When RhTa2Se5 (Cmcm) is calculated with PBE, the minimum plasma energy ħω_p over all directions is 0.25 eV, the ħω_p (largest principal component) is 1.68 eV, the root-mean-square Fermi speed ⟨v_F²⟩^(1/2) is 1.59 10⁵ m/s, the resistivity–mean free path product is 79.2 10⁻¹⁶ Ω m², the ρ0λ along the optimal transport axis is 32.6 10⁻¹⁶ Ω m² and the ρ × λ (worst-case axis) is 910.9 10⁻¹⁶ Ω m².
We ran r2SCAN on Hf2Si (I4/mcm) and found that its minimum plasma energy ħω_p over all directions is 2.79 eV, its ħω_p (largest principal component) is 4.64 eV, its root-mean-square Fermi speed ⟨v_F²⟩^(1/2) is 4.73 10⁵ m/s, its resistivity–mean free path product is 20.7 10⁻¹⁶ Ω m², its ρ0λ along the optimal transport axis is 12.3 10⁻¹⁶ Ω m² and its ρ × λ (worst-case axis) is 31.5 10⁻¹⁶ Ω m².